DFT results

Formula & Space group & experiment & Theory & Result \\
\hline
tetradymite-type Hf2PTe2 & - & - & r2SCAN+rVV10 & calculated density 8.64 g cm⁻³; decomposition energy (negative if stable) -7 meV per atom; E_coh 5.56 eV per atom; DOS at E_F 0.29 per eV per atom \\
P3N3Cl6 & R32 & P3N3Cl6 (phase not stated): density = 1.98 g/cm³ (orthorhombic) & r2SCAN+D4 & calculated density 1.78 g cm⁻³; decomposition energy (negative if stable) 42 meV per atom \\
NaLi3FeH6 & R-3m & - & r2SCAN & calculated density 1.72 g cm⁻³; decomposition energy (negative if stable) -1 meV per atom; E_coh 2.59 eV per atom \\
TiTa3Ir4 & P4/mmm & - & PBE & calculated density 17.77 g cm⁻³; decomposition energy (negative if stable) 11 meV per atom; E_coh 8.02 eV per atom; DOS at E_F 0.86 per eV per atom \\